the relaxation of a second structure type (r2SCAN+rVV10) predicts that tetragonal silver indium telluride (space group I-42d) has a DFT bandgap difference (α-NaFeO₂ type minus original structure) of -0.56 eV and a volumetric change ΔV/V on adopting the α-NaFeO₂ structure type of -20.2 %.